PdTeICl [P-1] was studied in r2SCAN+rVV10, where its energy of formation equals -0.47 eV/atom.

Within r²SCAN, La3Zn [P4/mmm] (remark: metallic, and in good metals electrons carry most of the heat) is found to have a bulk over shear modulus of 1.51, a longitudinal sound speed of 3.21 km/s, a transverse sound speed of 1.90 km/s, a mean sound speed of 2.11 km/s, a Debye temperature of 197 K and a minimum lattice thermal conductivity of 0.38 W/(m K).

P-site N (NP) in PtSi3P2 [P1] (site 1a at 0.94 0.56 0.6, in the growth that favours it most) was studied in r2SCAN with HSE06 band edges, where its formation energy with Fermi level at valence band top (charge 0) equals 1.55 eV.

CaGa3Al4 [P4/mmm] was studied in PET-OMat-S (machine-learned potential), where its bulk modulus equals 59 GPa.

Within r²SCAN, a neutral H interstitial defect (H(i)) in Ba3Hf2MnO9 [P-3m1] (30-atom cell, from the pure elements) is found to have a defect formation energy of 0.53 eV.

Re2SCl8 [C2/m] was studied in r2SCAN+rVV10, where its field gradient Vzz (Re) equals 20.9 ×10²¹ V/m², its field gradient's asymmetry (Re) equals 0.74, its quadrupole coupling size (Re) equals 981 MHz, its highest NQR line (Re) equals 271 MHz, its field gradient Vzz (S) equals -6.99 ×10²¹ V/m² and its field gradient's asymmetry (S) equals 0.54.

Sr3CaV4O12 [Cm] was studied in r2SCAN+U, where its energy of formation equals -2.94 eV/atom.

Within HSE, Ba2PtB10 [Pbam] is found to have a calculated least direct gap of 0.21 eV and a calculated band gap with spin-orbit coupling of 0.18 eV.

Ni3Sn4 on 6H-SiC(0001) was studied in r²SCAN, where its interface energy equals 1.59 J/m².

Within rVV10, Sr4Br3ClI4 [P1] is found to have a density of 3.877 g/cm³, a mean distance to the nearest neighbour of 3.090 Å, a lattice constant a of 7.772 Å, a lattice constant b of 8.196 Å, a lattice constant c of 9.264 Å and a mean distance from Br to its 3 nearest neighbours of 3.065 Å.

Within r²SCAN, Y3FeGa3Sn2 [P-62m] is found to have a plasma frequency of 1.36 eV, a rms Fermi velocity of 2.30 ×10⁵ m/s, a resistivity times mean free path of 67.1 ×10⁻¹⁶ Ω m², a lowest plasma frequency of 1.27 eV, a highest plasma frequency of 1.52 eV and a resistivity times mean free path along best axis of 50.2 ×10⁻¹⁶ Ω m².

Within r2SCAN + SOC, Bi3InSe6 [R3m] (remark: The undoped crystal's own electrons and holes change the coefficient by 10 μV/K or more up to 10¹⁸ per cm³ at 300 K, up to 10¹⁹ at 600 K and up to 10²⁰ at 900 K, and the second set's often at heavier doping and lower temperature too. Those values, of which some even have their sign reversed, hang on the gap, and on giving electrons and holes the same relaxation time. r2SCAN usually makes a gap too narrow. HSE06 gives these bands a gap of 0.29 eV) is found to have a undoped conductivity over relaxation time (a, 300 K) of 0.019 ×10¹⁸ per Ω m s, a undoped conductivity over relaxation time (a, 600 K) of 0.38 ×10¹⁸ per Ω m s, a undoped conductivity over relaxation time (a, 900 K) of 1.4 ×10¹⁸ per Ω m s, a undoped conductivity over relaxation time (c, 300 K) of 0.010 ×10¹⁸ per Ω m s, a undoped conductivity over relaxation time (c, 600 K) of 0.10 ×10¹⁸ per Ω m s and a undoped conductivity over relaxation time (c, 900 K) of 0.22 ×10¹⁸ per Ω m s.

YHo2Cs3Se6 [C2/m] was studied in HSE (remark: not the ground state), where its calculated band gap equals 2.58 eV.

Within r2SCAN+DMFT at 600 K with a fixed double counting, paramagnetic, CdTi2Se4 [Fd-3m] (double counting: fixed, bands: r2scan, kelvin: 600) is found to have a paramagnet's gap by DMFT of 0.0 eV and a paramagnet's largest lasting local moment along one axis by DMFT of 0.90 μB.

MnPd2PtO6 [Cmmm] (+1.5% biaxial strain in the (001) plane) was studied in r²SCAN (remark: without LO-TO splitting), where its top optical phonon equals 710 cm-1.

As measured, PbO2 (rutile type, P42/mnm) has a bulk modulus of 175 GPa. PbO2 [I4/m] was studied in r²SCAN, where its bulk modulus equals 74 GPa.